Task: estimate the DFT (r2SCAN) result for KSbIF3 (P-1).
Answer: E_above_hull 0.0 meV per atom, cohesive energy 3.49 eV per atom, ρ 4.19 g/cm^3 and SOC-corrected formation energy -2.261 eV per atom

Task: estimate the hybrid DFT (HSE06) result for a missing O atom in Na₂SiO₂(OH)₂·4H₂O (P1̄, triclinic) (remark: further charges may be stable).
Answer: (+2/0) thermodynamic transition level above the valence band edge 2.27 eV and (+2/0) thermodynamic transition level below the conduction band edge 4.14 eV

Task: estimate the r2SCAN+rVV10 result for CsAcMnTe3 (P21/m).
Answer: number of electrons in occupied 5p states per Cs atom 6.0, occupied Cs 5p band centre relative to the VBM -8.11 eV, number of electrons in occupied 3d states per Mn atom 5.4, occupied Mn 3d band centre relative to the VBM -2.92 eV, number of electrons in occupied 6d states per Ac atom 1.9 and number of electrons in occupied 5f states per Ac atom 0.4

Task: estimate the PET-OMAD-S (machine-learned potential) result for PtAgCu (I4mm).
Answer: lowest optical phonon frequency at Γ (imaginary shown as negative) 101.5 1/cm

Task: estimate the DFT (r2SCAN) result for BeSiAsP (Cc, monoclinic).
Answer: electronic part of the relative permittivity (εel) 9.19, ε_ionic 1.08, real part of the refractive index 3.03, optical birefringence 0.048, R (below Eg) 0.254 and electronic contribution to the polarizability 12.4 Å³ per formula unit

Q: What does DFT (r2SCAN) give for CsAlW2O8 (P-3m1)?
A: The hole eff. mass (ab plane) is 2.6 m_0 and the effective hole mass along the crystallographic c axis is 12 m_0.

Task: estimate the DFT (r2SCAN) result for MgRu₂Sb (magnesium ruthenium antimonide) (Fm3̄m, cubic).
Answer: ε1 at 633 nm 11 and ε″(633 nm) 13

Task: estimate the DFT (r2SCAN) result for the Ca-Pt-Sn compound CaPt₂Sn (P6₃/mmc, hexagonal).
Answer: ε1 at 633 nm -4.7 and ε″(633 nm) 11

Q: What does DFT (r2SCAN) give for K₂GeH₂ (P1̄, triclinic)?
A: The B0 is 7 GPa.

Task: estimate the DFT (r2SCAN) result for the Fe-Pt compound Fe₃Pt (I4/mmm, tetragonal).
Answer: reflectance dip wavelength 390 nm and reflectance R(λ_dip) 52 %

Q: What does r2SCAN+rVV10 give for Ibam Ti6Ge5(010) on Cmc21 WP2(010)?
A: The work per unit area to separate the interface into two free surfaces is 2.64 J/m², the shortest nearest-neighbor distance across the interface is 2.20 Å and the Φ(film) − Φ(substrate) is -1.15 eV.

Task: estimate the HSE06 + SOC result for holes in the valence band of RbVO₂(SO₄)·3H₂O (P2₁, monoclinic) (remark: The holes are so heavy that they may hop rather than move in bands, which the calculation assumes).
Answer: peak τ-scaled power factor σS²/τ at 300 K 2.8 ×10¹⁰ W/(m K² s), peak τ-scaled power factor σS²/τ at 600 K 2.8 ×10¹⁰ W/(m K² s) and peak τ-scaled power factor σS²/τ at 900 K 2.7 ×10¹⁰ W/(m K² s)